- Sc7Sn3 in Immm, orthorhombic: r2SCAN E_hull 34 meV per atom, E_coh per atom 4.37 eV atom⁻¹, electronic density of states at the Fermi level N(E_F) 0.67 per eV per atom, Sommerfeld parameter γ from the bare DOS at E_F 15.8 mJ/(mol K²), mass density 4.87 g cm⁻³, DFT+SOC formation energy -0.573 eV atom⁻¹
- La2Pd5Si2 in P4/mmm: r2SCAN E_hull 24 meV per atom, E_coh per atom 5.10 eV atom⁻¹, electronic density of states at the Fermi level N(E_F) 0.45 per eV per atom, Sommerfeld parameter γ from the bare DOS at E_F 9.54 mJ/(mol K²), mass density 8.64 g cm⁻³
- NbCo2Ni in R-3m: r2SCAN E_hull 14 meV per atom, E_coh per atom 5.26 eV atom⁻¹, electronic density of states at the Fermi level N(E_F) 0.48 per eV per atom, Sommerfeld parameter γ from the bare DOS at E_F 4.48 mJ/(mol K²), mass density 9.41 g cm⁻³
- RbMn4S8 in R-3m: r2SCAN E_hull 0.0 meV per atom, E_coh per atom 3.80 eV atom⁻¹, electronic density of states at the Fermi level N(E_F) 0.27 per eV per atom, Sommerfeld parameter γ from the bare DOS at E_F 8.2 mJ/(mol K²), mass density 2.83 g cm⁻³
- Zn2Ga6Sn in P4/mmm, tetragonal: r2SCAN E_hull 145 meV per atom, E_coh per atom 2.44 eV atom⁻¹, electronic density of states at the Fermi level N(E_F) 0.32 per eV per atom, Sommerfeld parameter γ from the bare DOS at E_F 6.75 mJ/(mol K²), mass density 6.71 g cm⁻³, DFT+SOC formation energy 0.146 eV atom⁻¹
- La6GeSe3S2 in C2/m, monoclinic: r2SCAN+rVV10 E_hull 20 meV per atom, E_coh per atom 5.79 eV atom⁻¹, electronic density of states at the Fermi level N(E_F) 0.41 per eV per atom, Sommerfeld parameter γ from the bare DOS at E_F 11.5 mJ/(mol K²), mass density 6.04 g cm⁻³
- La2Co4GaAl in P-3m1: r2SCAN E_hull 98 meV per atom, E_coh per atom 4.38 eV atom⁻¹, electronic density of states at the Fermi level N(E_F) 0.57 per eV per atom, Sommerfeld parameter γ from the bare DOS at E_F 10.80 mJ/(mol K²), mass density 6.45 g cm⁻³
- La3Sc4Ga4 in Immm: r2SCAN E_hull 48 meV per atom, E_coh per atom 4.10 eV atom⁻¹, electronic density of states at the Fermi level N(E_F) 0.64 per eV per atom, Sommerfeld parameter γ from the bare DOS at E_F 16.6 mJ/(mol K²), mass density 5.24 g cm⁻³
- Ru4AgGa5 in P4/mmm, tetragonal: r2SCAN E_hull 74 meV per atom, E_coh per atom 4.48 eV atom⁻¹, electronic density of states at the Fermi level N(E_F) 0.63 per eV per atom, Sommerfeld parameter γ from the bare DOS at E_F 14.8 mJ/(mol K²), mass density 10.16 g cm⁻³
- VMnCoGe in F-43m, cubic: r2SCAN E_hull 157 meV per atom, E_coh per atom 4.29 eV atom⁻¹, electronic density of states at the Fermi level N(E_F) 0.48 per eV per atom, Sommerfeld parameter γ from the bare DOS at E_F 4.48 mJ/(mol K²), mass density 8.29 g cm⁻³
- Ni3PtGe2 in P4mm: r2SCAN E_hull 23 meV per atom, E_coh per atom 4.86 eV atom⁻¹, electronic density of states at the Fermi level N(E_F) 0.21 per eV per atom, Sommerfeld parameter γ from the bare DOS at E_F 3.00 mJ/(mol K²), mass density 11.05 g cm⁻³, DFT+SOC formation energy -0.286 eV atom⁻¹
- Y2Pd3Si2 in C2/m, monoclinic: r2SCAN E_hull 77 meV per atom, E_coh per atom 5.22 eV atom⁻¹, electronic density of states at the Fermi level N(E_F) 0.49 per eV per atom, Sommerfeld parameter γ from the bare DOS at E_F 8.12 mJ/(mol K²), mass density 7.26 g cm⁻³
- ZnGa5Bi in P4/mmm, tetragonal: r2SCAN E_hull 164 meV per atom, E_coh per atom 2.41 eV atom⁻¹, electronic density of states at the Fermi level N(E_F) 0.37 per eV per atom, Sommerfeld parameter γ from the bare DOS at E_F 6.16 mJ/(mol K²), mass density 7.27 g cm⁻³, DFT+SOC formation energy 0.163 eV atom⁻¹
- Li2Th2As3O in P4/nmm, tetragonal: r2SCAN E_hull 36 meV per atom, E_coh per atom 5.06 eV atom⁻¹, electronic density of states at the Fermi level N(E_F) 0.14 per eV per atom, Sommerfeld parameter γ from the bare DOS at E_F 2.64 mJ/(mol K²), mass density 7.68 g cm⁻³, DFT+SOC formation energy -1.750 eV atom⁻¹
- RhPt3In in Cmcm, orthorhombic: r2SCAN E_hull 59 meV per atom, E_coh per atom 5.26 eV atom⁻¹, electronic density of states at the Fermi level N(E_F) 0.70 per eV per atom, Sommerfeld parameter γ from the bare DOS at E_F 8.25 mJ/(mol K²), mass density 16.93 g cm⁻³, DFT+SOC formation energy -0.272 eV atom⁻¹
- Mg14GaAl in Amm2: r2SCAN E_hull 34 meV per atom, E_coh per atom 1.90 eV atom⁻¹, electronic density of states at the Fermi level N(E_F) 0.39 per eV per atom, Sommerfeld parameter γ from the bare DOS at E_F 14.6 mJ/(mol K²), mass density 2.10 g cm⁻³